HoCdMnScO6 (P21/c) | r2SCAN+U | unit-cell volume 450.0 Å³ | number of formula units Z 4
Cu1 Hf2 Ir1 (No. 123) | r2SCAN | unit-cell volume (Z = 1) 68.32 Å³
Cu2ZnSnS4 (I-4) | MACE-MPA-0+D3(BJ) (machine-learned potential) | unit-cell volume 312.8 Å³ | number of formula units Z 2
Ge3 Mo2 Nb4 Si1 (No. 38) | PET-OMat-S (machine-learned potential) | unit-cell volume 325.6 Å³ | number of atoms in the cell 20